Calculated properties

r²SCAN+rVV10 run on Im-3m Li(110) on Pm-3m RuAl(110) finished: W_sep = 2.37 J m-2, closest atomic contact across the interface = 2.65 Å, ΔΦ (Li relative to RuAl) = -1.51 eV
r²SCAN+rVV10 run on Si₃Ge (112) [diamond structure (110)] with a CuGaSe₂ (110) overlayer finished: W_sep = 1.93 J m-2, minimum atom–atom separation across the interface = 2.24 Å, interfacial dipole shift = -0.21 eV
r²SCAN+rVV10 run on I-42m Cu2ZnGeS4(001) on Cmcm Ta3N5(110) finished: W_sep = 0.811 J m-2, closest atomic contact across the interface = 1.98 Å, interface dipole potential step ΔV = 0.356 eV
r²SCAN+rVV10 run on Cu₂O (111) with a Ba₄Ta₂O₉ (0001) overlayer finished: W_sep = 1.47 J m-2, closest atomic contact across the interface = 1.89 Å, interface dipole potential step ΔV = -3.23 eV